DFT results

tetragonal ordered Sn0.5Ge0.5O2 [P-421m, tetragonal]
functional: rigid-ion Morse (force field)
unit-cell volume: 127.5 Å³
number of atoms in the cell: 12
volume per atom: 10.63 Å³

orthorhombic La4SiSbN [Cmcm, orthorhombic]
functional: r²SCAN+rVV10
cell volume (28 atoms): 796.3 Å³
volume per atom: 28.44 Å³

hexagonal La2BiAlO6 [P-6m2, hexagonal]
functional: MACE-MPA-0 (machine-learned potential)
unit cell volume (10 atoms): 160.4 Å³

U2RhGa8 [P4/mmm]
functional: r2SCAN
volume of the unit cell: 203.9 Å³
number of atoms in the cell: 11

rhombohedral Y2PbSnO6 [R32, rhombohedral]
functional: PBEsol
unit cell volume (hexagonal axes): 447.4 Å³
number of formula units Z: 3
volume per atom: 14.91 Å³

cubic NbFe [Pm-3m, cubic]
functional: SevenNet-l3i5 (machine-learned potential)
cell volume: 28.56 Å³
number of formula units Z: 1
volume per atom: 14.28 Å³

Cd2MnI2Cl4 [C2/m]
functional: optPBE-vdW
cell volume V: 541.9 Å³
number of formula units Z: 2

LaPdSb [P63/mmc]
functional: r²SCAN+rVV10
cell volume V (6 atoms): 151.1 Å³